r2SCAN gives hexagonal intermetallic BaPdAu in #187 (remark: metallic, and in good metals electrons carry most of the heat) a bulk-to-shear modulus ratio of 3.03, a longitudinal speed of sound of 3.01 km/s, a v_t of 1.44 km/s, an average acoustic velocity of 1.62 km/s, a θ_D of 160 K and a minimal lattice thermal conductivity (k_min) of 0.36 W/m·K.
r2SCAN+rVV10 predicts that Cd8Te7Se in F-43m has a bulk-to-shear modulus ratio of 3.21, a longitudinal speed of sound of 3.28 km/s, a v_t of 1.54 km/s, an average acoustic velocity of 1.73 km/s, a θ_D of 160 K and a minimal lattice thermal conductivity (k_min) of 0.34 W/m·K.
r2SCAN gives tetragonal intermetallic Ta6NbRu in #139 (remark: metallic, and in good metals electrons carry most of the heat) a bulk-to-shear modulus ratio of 2.98, a longitudinal speed of sound of 4.52 km/s, a v_t of 2.18 km/s, an average acoustic velocity of 2.45 km/s, a θ_D of 282 K and a minimal lattice thermal conductivity (k_min) of 0.74 W/m·K.
r2SCAN predicts that cubic intermetallic Sc4PtIn12 in #229 (remark: metallic, and in good metals electrons carry most of the heat) has a bulk-to-shear modulus ratio of 2.36, a longitudinal speed of sound of 3.88 km/s, a v_t of 2.02 km/s, an average acoustic velocity of 2.26 km/s, a θ_D of 237 K and a minimal lattice thermal conductivity (k_min) of 0.55 W/m·K.
r2SCAN gives orthorhombic intermetallic YMg2Rh in #63 (remark: metallic, and in good metals electrons carry most of the heat) a bulk-to-shear modulus ratio of 2.27, a longitudinal speed of sound of 4.81 km/s, a v_t of 2.54 km/s, an average acoustic velocity of 2.83 km/s, a θ_D of 304 K and a minimal lattice thermal conductivity (k_min) of 0.71 W/m·K.
r2SCAN predicts that trigonal Ga9As8N in #157 has a bulk-to-shear modulus ratio of 1.56, a longitudinal speed of sound of 5.18 km/s, a v_t of 3.04 km/s, an average acoustic velocity of 3.37 km/s, a θ_D of 363 K and a minimal lattice thermal conductivity (k_min) of 0.82 W/m·K.
r2SCAN+U gives rhombohedral MnSc2TiO6 (manganese scandium titanium oxide) in #146 a bulk-to-shear modulus ratio of 2.33, a longitudinal speed of sound of 8.11 km/s, a v_t of 4.24 km/s, an average acoustic velocity of 4.74 km/s, a θ_D of 629 K and a minimal lattice thermal conductivity (k_min) of 1.8 W/m·K.
r2SCAN+rVV10 predicts that β-GeSe2 in #14 has a bulk-to-shear modulus ratio of 1.47, a longitudinal speed of sound of 2.50 km/s, a v_t of 1.49 km/s, an average acoustic velocity of 1.65 km/s, a θ_D of 159 K and a minimal lattice thermal conductivity (k_min) of 0.32 W/m·K.
r2SCAN gives hexagonal intermetallic Zr2V3Ru in #194 (remark: metallic, and in good metals electrons carry most of the heat) a bulk-to-shear modulus ratio of 3.45, a longitudinal speed of sound of 5.54 km/s, a v_t of 2.53 km/s, an average acoustic velocity of 2.86 km/s, a θ_D of 334 K and a minimal lattice thermal conductivity (k_min) of 0.91 W/m·K.
r2SCAN gives monoclinic intermetallic Rh3Pt4Zn2 in #12 (remark: metallic, and in good metals electrons carry most of the heat) a bulk-to-shear modulus ratio of 2.67, a longitudinal speed of sound of 4.69 km/s, a v_t of 2.34 km/s, an average acoustic velocity of 2.63 km/s, a θ_D of 322 K and a minimal lattice thermal conductivity (k_min) of 0.88 W/m·K.
r2SCAN predicts that La2Ga3Si in P-6m2 (remark: metallic, and in good metals electrons carry most of the heat) has a bulk-to-shear modulus ratio of 1.31, a longitudinal speed of sound of 5.05 km/s, a v_t of 3.10 km/s, an average acoustic velocity of 3.42 km/s, a θ_D of 357 K and a minimal lattice thermal conductivity (k_min) of 0.77 W/m·K.
r2SCAN gives Sc4SiTe2Se in P2/m (remark: metallic, and in good metals electrons carry most of the heat) a bulk-to-shear modulus ratio of 1.54, a longitudinal speed of sound of 5.31 km/s, a v_t of 3.14 km/s, an average acoustic velocity of 3.47 km/s, a θ_D of 364 K and a minimal lattice thermal conductivity (k_min) of 0.80 W/m·K.
r2SCAN+rVV10 gives monoclinic SnTe2 (tin telluride) in #11 (remark: metallic, and in good metals electrons carry most of the heat) a bulk-to-shear modulus ratio of 1.62, a longitudinal speed of sound of 2.65 km/s, a v_t of 1.54 km/s, an average acoustic velocity of 1.71 km/s, a θ_D of 160 K and a minimal lattice thermal conductivity (k_min) of 0.32 W/m·K.
r2SCAN gives Mg2Co3Cu in R-3m (remark: metallic, and in good metals electrons carry most of the heat) a bulk-to-shear modulus ratio of 1.87, a longitudinal speed of sound of 5.66 km/s, a v_t of 3.16 km/s, an average acoustic velocity of 3.52 km/s, a θ_D of 440 K and a minimal lattice thermal conductivity (k_min) of 1.2 W/m·K.
r2SCAN predicts that orthorhombic intermetallic HfAu4 in #62 (remark: metallic, and in good metals electrons carry most of the heat) has a bulk-to-shear modulus ratio of 3.50, a longitudinal speed of sound of 3.54 km/s, a v_t of 1.61 km/s, an average acoustic velocity of 1.81 km/s, a θ_D of 207 K and a minimal lattice thermal conductivity (k_min) of 0.55 W/m·K.
r2SCAN predicts that tetragonal intermetallic ScTa4Fe5 in #123 (remark: metallic, and in good metals electrons carry most of the heat) has a bulk-to-shear modulus ratio of 2.27, a longitudinal speed of sound of 4.81 km/s, a v_t of 2.53 km/s, an average acoustic velocity of 2.83 km/s, a θ_D of 346 K and a minimal lattice thermal conductivity (k_min) of 0.92 W/m·K.
r2SCAN+U gives monoclinic Ti7MnSr5Ba3O24 in #8 a bulk-to-shear modulus ratio of 1.58, a longitudinal speed of sound of 6.95 km/s, a v_t of 4.07 km/s, an average acoustic velocity of 4.51 km/s, a θ_D of 584 K and a minimal lattice thermal conductivity (k_min) of 1.6 W/m·K.
r2SCAN gives tetragonal LaCoRhSi2 (lanthanum cobalt rhodium silicide) in #119 (remark: metallic, and in good metals electrons carry most of the heat) a bulk-to-shear modulus ratio of 1.71, a longitudinal speed of sound of 5.48 km/s, a v_t of 3.14 km/s, an average acoustic velocity of 3.49 km/s, a θ_D of 403 K and a minimal lattice thermal conductivity (k_min) of 0.99 W/m·K.
r2SCAN gives tetragonal Ti2Pr2O5S2 in #139 a bulk-to-shear modulus ratio of 2.23, a longitudinal speed of sound of 6.54 km/s, a v_t of 3.46 km/s, an average acoustic velocity of 3.87 km/s, a θ_D of 458 K and a minimal lattice thermal conductivity (k_min) of 1.2 W/m·K.
r2SCAN predicts that monoclinic Hf5ZrN6 (hafnium zirconium nitride) in #12 (remark: metallic, and in good metals electrons carry most of the heat) has a bulk-to-shear modulus ratio of 1.69, a longitudinal speed of sound of 6.27 km/s, a v_t of 3.61 km/s, an average acoustic velocity of 4.01 km/s, a θ_D of 526 K and a minimal lattice thermal conductivity (k_min) of 1.5 W/m·K.
r2SCAN predicts that orthorhombic Na3MnAs2 (sodium manganese arsenide) in #72 (remark: metallic, and in good metals electrons carry most of the heat) has a bulk-to-shear modulus ratio of 2.02, a longitudinal speed of sound of 3.38 km/s, a v_t of 1.85 km/s, an average acoustic velocity of 2.06 km/s, a θ_D of 213 K and a minimal lattice thermal conductivity (k_min) of 0.47 W/m·K.
r2SCAN gives tetragonal intermetallic Ta4GaAl in #124 (remark: metallic, and in good metals electrons carry most of the heat) a bulk-to-shear modulus ratio of 1.59, a longitudinal speed of sound of 5.19 km/s, a v_t of 3.04 km/s, an average acoustic velocity of 3.37 km/s, a θ_D of 391 K and a minimal lattice thermal conductivity (k_min) of 0.95 W/m·K.
r2SCAN+rVV10 predicts that triclinic C10H5ClO3 in #2 has a bulk-to-shear modulus ratio of 2.15, a longitudinal speed of sound of 3.69 km/s, a v_t of 1.98 km/s, an average acoustic velocity of 2.21 km/s, a θ_D of 301 K and a minimal lattice thermal conductivity (k_min) of 0.89 W/m·K.
r2SCAN+rVV10 gives rhombohedral Ga2MgSe2S2 in #166 a bulk-to-shear modulus ratio of 1.75, a longitudinal speed of sound of 4.09 km/s, a v_t of 2.33 km/s, an average acoustic velocity of 2.59 km/s, a θ_D of 274 K and a minimal lattice thermal conductivity (k_min) of 0.61 W/m·K.